r²SCAN+U shifted to the HSE06 gap run on Sc₂MnMgO₆ (R3̄, No. 148) finished: ordinary-ray index of refraction at a wavelength of 589 nm = 2.19, n (E ∥ c, λ = 589 nm) = 2.20
r²SCAN+rVV10 shifted to the HSE06 gap run on SnTl₂MnPo₄ (I4̄2m, No. 121) finished: ordinary-ray index of refraction at a wavelength of 589 nm = 4.08, n (E ∥ c, λ = 589 nm) = 4.16
r²SCAN+rVV10 run on RhIr₃La₂Ge₄ (P4̄m2, No. 115), at a pressure of 20 GPa (remark: doubtful) finished: real refractive index (589 nm) = 2.955
r²SCAN shifted to the HSE06 gap run on RaLi₄P₂ (R3̄m, No. 166) finished: ordinary-ray index of refraction at a wavelength of 589 nm = 3.14, n (E ∥ c, λ = 589 nm) = 3.68
r²SCAN+rVV10 shifted to the HSE06 gap run on AgTl₂Br₃Cl (Amm2, No. 38) finished: n (E ∥ a, λ = 589 nm) = 2.06, refractive index along the b axis at 589 nm = 2.20, n (E ∥ c, λ = 589 nm) = 2.20
r²SCAN+U shifted to the HSE06 gap run on MnOsSb2O6 (P21/c) finished: refractive index at 589 nm nearly normal to the ab plane = 2.54, refractive index along the b axis at 589 nm = 2.60, index of refraction at 589 nm along a principal axis tilted 8° from a = 2.65
r²SCAN+rVV10 shifted to the HSE06 gap run on MgBiNaBr₆ (P3̄1c, No. 163) finished: ordinary-ray index of refraction at a wavelength of 589 nm = 2.13, n (E ∥ c, λ = 589 nm) = 2.07
r²SCAN shifted to the HSE06 gap run on AlAgSeS (Cc, No. 9) finished: n(589 nm) at 17° from c = 2.42, refractive index along the b axis at 589 nm = 2.49, index of refraction at 589 nm along a principal axis tilted 20° from a = 2.50
r²SCAN shifted to the HSE06 gap run on LiVO2F2 (P21/m) finished: index of refraction at 589 nm along a principal axis tilted 14° from a = 1.74, n(589 nm) at 35° from c = 2.08, refractive index along the b axis at 589 nm = 2.30
r²SCAN shifted to the HSE06 gap run on Ag₂HPO₄ (P3₁12, No. 151) finished: ordinary-ray index of refraction at a wavelength of 589 nm = 1.87, n (E ∥ c, λ = 589 nm) = 1.86; vs lab value: Ag2HPO4 (phase not stated): refractive index = 1.8036 (at 589 nm, in the basal plane, 298 K), refractive index = 1.7983 (at 589 nm, along c, 298 K)
r²SCAN+rVV10 shifted to the HSE06 gap run on C12H11ClN4O (P-1) finished: index of refraction at 18° to the b-axis for a wavelength of 589 nm = 1.65, n(589 nm) at 19° from c = 1.84, index of refraction at 589 nm along a principal axis tilted 28° from a = 2.13
r²SCAN+U shifted to the HSE06 gap run on CrCoCu₂O₄ (P3̄m1, No. 164) finished: ordinary-ray index of refraction at a wavelength of 589 nm = 2.92, n (E ∥ c, λ = 589 nm) = 2.66
r²SCAN+rVV10 shifted to the HSE06 gap run on C₃₃H₃₃Fe₃MoO₃P₃ (R3, No. 146) finished: ordinary-ray index of refraction at a wavelength of 589 nm = 1.91, n (E ∥ c, λ = 589 nm) = 2.02
r²SCAN+rVV10 shifted to the HSE06 gap run on PaRbSe₂Cl (P2₁/m, No. 11) finished: index of refraction at 589 nm along a principal axis tilted 18° from a = 1.98, n(589 nm) at 31° from c = 2.10, refractive index along the b axis at 589 nm = 2.25
r²SCAN+rVV10 shifted to the HSE06 gap run on FrPH₂ (Pmmn, No. 59) finished: n (E ∥ a, λ = 589 nm) = 1.84, refractive index along the b axis at 589 nm = 2.03, n (E ∥ c, λ = 589 nm) = 1.85
r²SCAN+rVV10 shifted to the HSE06 gap run on AuRbI₆ (P1̄, No. 2) finished: index of refraction at 10° to the b-axis for a wavelength of 589 nm = 3.14, n(589 nm) at 36° from c = 4.11, index of refraction at 589 nm along a principal axis tilted 51° from a = 3.86
r²SCAN shifted to the HSE06 gap run on TlPdS₂O₈ (P1̄, No. 2) finished: index of refraction at 53° to the b-axis for a wavelength of 589 nm = 2.06, index of refraction at 39° to the b-axis for a wavelength of 589 nm = 2.19, index of refraction at 589 nm along a principal axis tilted 39° from a = 2.23
r²SCAN shifted to the HSE06 gap run on LuCm(PO₄)₂ (I4̄m2, No. 119) finished: ordinary-ray index of refraction at a wavelength of 589 nm = 1.76, n (E ∥ c, λ = 589 nm) = 1.83
r²SCAN+rVV10 shifted to the HSE06 gap run on K3CeP2S8 (P21/c) finished: refractive index along the b axis at 589 nm = 1.97, n(589 nm) at 14° from c = 1.99, index of refraction at 589 nm along a principal axis tilted 13° from a = 1.99
r²SCAN shifted to the HSE06 gap run on SrAgF4 (C2/m) finished: index of refraction at 589 nm along a principal axis tilted 33° from a = 1.50, refractive index along the b axis at 589 nm = 1.67, n(589 nm) at 43° from c = 1.72
r²SCAN shifted to the HSE06 gap run on ReBa₂F₈ (C2/m, No. 12) finished: refractive index along the b axis at 589 nm = 1.50, refractive index at 589 nm nearly normal to the ab plane = 1.52, index of refraction at 589 nm along a principal axis tilted 3° from a = 1.54
r²SCAN shifted to the HSE06 gap run on Mo₆HfTl₈O₂₄ (C2/m, No. 12) finished: n(589 nm) at 45° from c = 2.15, refractive index along the b axis at 589 nm = 2.17, index of refraction at 589 nm along a principal axis tilted 26° from a = 2.18
r²SCAN shifted to the HSE06 gap run on V₂Zn₂BaO₈ (P3̄, No. 147) finished: ordinary-ray index of refraction at a wavelength of 589 nm = 1.86, n (E ∥ c, λ = 589 nm) = 1.90
r²SCAN+rVV10 shifted to the HSE06 gap run on CdTl₂GeO₄ (Pmn2₁, No. 31) finished: n (E ∥ a, λ = 589 nm) = 2.54, refractive index along the b axis at 589 nm = 2.25, n (E ∥ c, λ = 589 nm) = 2.30
r²SCAN+rVV10 shifted to the HSE06 gap run on C₁₄H₁₅NO₄ (P1̄, No. 2) finished: index of refraction at 589 nm along a principal axis tilted 50° from a = 1.54, index of refraction at 589 nm along a principal axis tilted 41° from a = 1.97, n(589 nm) at 14° from c = 2.03
r²SCAN shifted to the HSE06 gap run on Li2BaPa2O7 (I4/mmm) finished: ordinary-ray index of refraction at a wavelength of 589 nm = 1.94, n (E ∥ c, λ = 589 nm) = 1.99
r²SCAN shifted to the HSE06 gap run on PtCuLiO₄ (Imma, No. 74) finished: n (E ∥ a, λ = 589 nm) = 3.03, refractive index along the b axis at 589 nm = 2.75, n (E ∥ c, λ = 589 nm) = 2.90
r²SCAN+U shifted to the HSE06 gap run on FeNaK₂O₃ (Cmme, No. 67) finished: n (E ∥ a, λ = 589 nm) = 1.80, refractive index along the b axis at 589 nm = 1.81, n (E ∥ c, λ = 589 nm) = 1.78
r²SCAN+rVV10 shifted to the HSE06 gap run on C₁₂H₉Br₂O₄P (Pc, No. 7) finished: refractive index along the b axis at 589 nm = 1.76, index of refraction at 589 nm along a principal axis tilted 37° from a = 1.82, n(589 nm) at 18° from c = 1.86
r²SCAN shifted to the HSE06 gap run on YZnInS3 (Cmcm) finished: n (E ∥ a, λ = 589 nm) = 2.74, refractive index along the b axis at 589 nm = 2.74, n (E ∥ c, λ = 589 nm) = 2.68
r²SCAN+U shifted to the HSE06 gap run on Cr₂NiBaO₈ (R3̄, No. 148) finished: ordinary-ray index of refraction at a wavelength of 589 nm = 2.31, n (E ∥ c, λ = 589 nm) = 2.22
r²SCAN+rVV10 shifted to the HSE06 gap run on PtCu₂Br₆ (R3̄, No. 148) finished: ordinary-ray index of refraction at a wavelength of 589 nm = 4.09, n (E ∥ c, λ = 589 nm) = 3.37